compound	space group	case	functional	remark	defect formation energy at mid-gap [eV]
ordered Mg0.5Hg0.5S	P3m1, trigonal	Al substituting for Mg, in the growth that favours it most	r2SCAN with HSE06 band edges	-	-0.15
BaRh2Ge4S6	Pbca, orthorhombic	N substituting for S, site 8c at 0.01 0.11 0.96, in the growth that favours it most	r2SCAN with HSE06 band edges	further charges may be stable	1.81